Compound & Symmetry & Case & Method & Result \\
\hline
B19 VPt(001) slab & - & 4.7 Å thick layer & PBEsol+DMFT & linear specific heat coefficient γ 9.538 mJ/(mol K²) \\
Ni2GaSe2S & Cc, no. 9 & - & r2SCAN meta-GGA & heat capacity Cv at 50 K 42.0 J/(mol K); heat capacity Cv at 100 K 88.2 J/(mol K); heat capacity Cv at 200 K 126.6 J/(mol K); heat capacity Cv at 298 K 138.6 J/(mol K); heat capacity Cv at 600 K 146.4 J/(mol K); heat capacity Cv at 1000 K 148.8 J/(mol K) \\
Nb4SnC2 & Cmcm & element: Nb & r2SCAN, harmonic, at constant volume & harmonic heat capacity at 298 K by r2SCAN 145.6 J/(mol K) \\
CoCrP2 & P21/m & - & PBEsol+DMFT & linear specific heat coefficient γ 7.444 mJ/(mol K²) \\
MgGa4O7 & C2/c, no. 15 & - & r2SCAN meta-GGA & heat capacity Cv at 50 K 31 J/(mol K); heat capacity Cv at 100 K 89 J/(mol K); heat capacity Cv at 200 K 170 J/(mol K); heat capacity Cv at 298 K 218 J/(mol K); heat capacity Cv at 600 K 274 J/(mol K); heat capacity Cv at 1000 K 289 J/(mol K) \\
NiIn2 & I4/mcm, no. 140 & - & PBEsol+DMFT & linear specific heat coefficient γ 3.234 mJ/(mol K²) \\
MoPO5 & C2/c & - & PBEsol+DMFT & linear specific heat coefficient γ 30.205 mJ/(mol K²) \\
CoNi2Pt3 & Cmmm, no. 65 & - & r2SCAN meta-GGA & E_hull 5 meV/atom; cohesive energy Ec 5.31 eV atom⁻¹; DOS(EF) 0.94 per eV per atom; bare Sommerfeld coefficient 13.32 mJ/(mol K²); ρ_calc 15.98 g/cm3; formation enthalpy with spin-orbit coupling -0.126 eV atom⁻¹ \\
LaYAsSe & R3m, no. 160 & - & r2SCAN+rVV10 & E_hull 19 meV/atom; cohesive energy Ec 5.64 eV atom⁻¹; DOS(EF) 0.36 per eV per atom; bare Sommerfeld coefficient 3.40 mJ/(mol K²); ρ_calc 6.01 g/cm3 \\
La2Zn3In & Fmmm, no. 69 & - & r2SCAN meta-GGA & E_hull 42 meV/atom; cohesive energy Ec 2.90 eV atom⁻¹; DOS(EF) 0.68 per eV per atom; bare Sommerfeld coefficient 9.60 mJ/(mol K²); ρ_calc 6.61 g/cm3 \\
CaLaSe2 & P4/mmm & - & DFT (PBEsol) & lowest zone-center optical phonon frequency (negative if imaginary) 79.07 cm⁻¹; mean linear expansion coefficient α at 300 K 12.36 ppm/°C; linear thermal expansion coefficient perpendicular to the c axis at 300 K 12.26 ppm/°C; c-axis coefficient of thermal expansion (CTE) at 300 K 12.56 ppm/°C; Grüneisen constant γ at 300 K 1.593; constant-pressure heat capacity (Cp) at 300 K 98.60 J/(mol K) \\
Sr2CuAu6Al & C2/m, no. 12 & - & r2SCAN meta-GGA & E_hull 73 meV/atom; cohesive energy Ec 3.69 eV atom⁻¹; DOS(EF) 0.35 per eV per atom; bare Sommerfeld coefficient 8.3 mJ/(mol K²); ρ_calc 10.56 g/cm3; formation enthalpy with spin-orbit coupling -0.528 eV atom⁻¹ \\
Cu3MgFe2O8 & R-3m, no. 166 & - & r2SCAN+U & heat capacity Cv at 50 K 25 J/(mol K); heat capacity Cv at 100 K 95 J/(mol K); heat capacity Cv at 200 K 213 J/(mol K); heat capacity Cv at 298 K 272 J/(mol K); heat capacity Cv at 600 K 326 J/(mol K); heat capacity Cv at 1000 K 340 J/(mol K) \\
Th4P3N2 & C2/m, no. 12 & - & r2SCAN meta-GGA & E_hull 56 meV/atom; cohesive energy Ec 6.61 eV atom⁻¹; DOS(EF) 0.30 per eV per atom; bare Sommerfeld coefficient 6.48 mJ/(mol K²); ρ_calc 8.68 g/cm3; formation enthalpy with spin-orbit coupling -1.773 eV atom⁻¹ \\
HfPtAu2 & Pmmn, no. 59 & - & r2SCAN meta-GGA & E_hull 21 meV/atom; cohesive energy Ec 5.44 eV atom⁻¹; DOS(EF) 0.38 per eV per atom; bare Sommerfeld coefficient 3.64 mJ/(mol K²); ρ_calc 18.35 g/cm3; formation enthalpy with spin-orbit coupling -0.724 eV atom⁻¹ \\
rhombohedral LaOF & - & - & r2SCAN meta-GGA & vibrational entropy at 50 K 4.5 J/(mol K); vibrational entropy at 100 K 19.2 J/(mol K); vibrational entropy at 200 K 50.4 J/(mol K); vibrational entropy at 298 K 74.7 J/(mol K); vibrational entropy at 600 K 123.0 J/(mol K); vibrational entropy at 1000 K 160.5 J/(mol K) \\